Computed values

- Sn2Ag3Si3P6 (I-43m), point defect C_P, under the most favorable growth conditions for the defect: r2SCAN with HSE06 band edges E_form (E_F at midgap) 1.46 eV
- ScAuBaSe3 (P21/m), n-type carriers: HSE06+SOC thermopower S with 1e+18 carriers/cm³ at 300 K -480 μV K⁻¹, thermopower S with 1e+19 carriers/cm³ at 300 K -283 μV K⁻¹, thermopower S with 1e+20 carriers/cm³ at 300 K -97 μV K⁻¹, thermopower S with 1e+21 carriers/cm³ at 300 K -19 μV K⁻¹
- C7H9N2NaO6 (P-1): r2SCAN+SOC (remark: The undoped crystal's own electrons and holes change the coefficient by 10 μV/K or more up to 10¹⁸ per cm³ at 900 K, and the second set's often at heavier doping and lower temperature too. Those values hang on the gap, and on giving electrons and holes the same relaxation time. r2SCAN usually makes a gap too narrow. HSE06 gives these bands a gap of 2.17 eV; The holes are so heavy that they may hop rather than move in bands, which the calculation assumes) intrinsic thermopower at 900 K with a scattering rate proportional to the density of states 864 μV K⁻¹
- BaSi2-type BaGe2: DFT (r2SCAN) stiffness coefficient c44 19.9 GPa, stiffness coefficient c55 22.8 GPa, stiffness coefficient c66 22.4 GPa
- Sc4Ba3O9 (R-3m), point defect Mg_Sc, Wyckoff position 6c at (0, 0, 0.28), growth conditions giving the defect its lowest formation energy: r2SCAN with HSE06 band edges formation energy at the VBM for charge state +1 1.16 eV
- V4MoSc (F-43m), with the lattice vectors of ScMoCr4: hybrid DFT (HSE06) calculated E_g 0.00 eV
- TlCsTe (11-20) surface (P3m1), 9.9 Å thick film: HISS+SOC calculated minimum direct energy gap 1.895 eV
- C2N4O4Te3 (C2/c), +1.2% uniaxial strain along [010]: HSE06+D3 longest O–neighbour distance in the first coordination sphere 1.243 Å, average lateral strain -0.189 %
- WTeSe (C2/m): r2SCAN+rVV10 one-dimensional r.m.s. amplitude of vibration of tungsten atoms at 298 K 0.075 Å, one-dimensional r.m.s. amplitude of vibration of tellurium atoms at 298 K 0.084 Å, one-dimensional r.m.s. amplitude of vibration of selenium atoms at 298 K 0.085 Å
- Ga3PtSr3Ge2 (P-62m): DFT (r2SCAN) imaginary dielectric function ε_2 (interband only) at 0.5 eV 30, imaginary dielectric function ε_2 (interband only) at 0.75 eV 19, imaginary dielectric function ε_2 (interband only) at 1 eV 16, imaginary dielectric function ε_2 (interband only) at 1.25 eV 23, imaginary dielectric function ε_2 (interband only) at 1.5 eV 36, imaginary dielectric function ε_2 (interband only) at 2 eV 25
- ScRbO2 (P63/mmc), under uniaxial strain of -1% in the [1-100] direction: hybrid DFT (HSE06) (remark: without LO-TO splitting) highest-frequency Γ mode without LO–TO splitting 615 cm^-1
- V2Zn2O7 (C2/c): PBE+U ΔH_f -2.17 eV/atom
- BaWF6 (Fm-3m): DFT-PBEsol (remark: without LO-TO splitting) highest-frequency Γ mode without LO–TO splitting 626 cm^-1
- Mg2PbSiSb4 (I-4), -1.6% biaxial strain in the (001) plane: DFT-PBEsol (remark: without LO-TO splitting) highest-frequency Γ mode without LO–TO splitting 327 cm^-1
- MoO5Te (P21/c): r2SCAN+rVV10 electric field gradient V_zz at Mo -6.95 ×10²¹ V/m², quadrupole asymmetry parameter for molybdenum 0.90, absolute value of the nuclear quadrupole coupling constant of molybdenum 3.70 MHz, highest-frequency Mo NQR line 0.994 MHz, electric field gradient V_zz at Te -45.5 ×10²¹ V/m², quadrupole asymmetry parameter for tellurium 0.28
- C16H28Cl6MnN4 (P-1): r2SCAN+SOC magnetocrystalline anisotropy coefficient 0.0039 MJ/m³, E_MAE 0.014 meV per magnetic atom, magnetic polarization J (spin only) 0.10 T